Compound, Space group, Method, Volume per atom [Å3/atom]
CrF₃, Im3̄, r²SCAN+U, 17.1